Computed values

Formula  Symmetry  Method  Remark  BSE-calculated cross-section σ at the first peak of the nitrogen K-edge NEXAFS spectrum [Mb]
Zr2ON2  C2/m  the Bethe-Salpeter equation for an X-ray absorption spectrum (on r²SCAN's bands)  at one of N's 3 sites  1.64